At the DFT (LDA) level, SnPtS4 in P2/m, No. 10 shows a conventional cell volume (Z = 1) of 116.4 Å³.

At the DFT-r2SCAN level, AlTi3V2N3 in P4/mmm shows a unit-cell volume of 102.1 Å³ and a number of atoms in the cell of 9.

At the DFT-r2SCAN level, USeAs in P4/nmm, No. 129 shows a unit cell volume of 139.0 Å³ and a number of atoms in the cell of 6.

According to rev-vdW-DF2, TaPtSe2Te2 in P3m1 has a unit-cell volume of 149.2 Å³ and a number of atoms in the cell of 6.

According to PBEsol+D3, ZnO in P6_3/mmc, No. 194 (remark: doubtful: it relaxed to a cell whose proportions differ from the given one's by over 8%) has a unit-cell volume of 50.61 Å³, a number of formula units Z of 2 and a volume per atom of 12.65 Å³.

At the PET-OMAD-S+D3(BJ) (machine-learned potential) level, C12H10N2Te2 in P1, No. 1 shows a cell volume V of 283.2 Å³ and a number of formula units Z of 1.

According to PBE+D3, SiO2 in C2 has a cell volume V (24 atoms) of 407.3 Å³ and a volume per atom of 16.97 Å³.

At the MACE-MPA-0+D3(BJ) (machine-learned potential) level, Sc2MgSnO6 in P-6m2, No. 187 shows a unit cell volume (Z = 1) of 120.8 Å³ and a volume per atom of 12.08 Å³.

At the DFT-PBE level, cubic Ag2O in Pn-3m shows a unit cell volume (Z = 2) of 112.1 Å³.

At the DFT (LDA) level, CsBe4Sb3 in P4/mmm, No. 123 shows a unit-cell volume (Z = 1) of 173.9 Å³.

According to DFT-r2SCAN, MgCdS2 in I4_1/amd, No. 141 has a unit cell volume (16 atoms) of 305.2 Å³.

At the DFT (LDA) level, Hg2Al3GaSe4 in Cm, No. 8 shows a unit cell volume of 507.2 Å³, a number of atoms in the cell of 20 and a volume per atom of 25.36 Å³.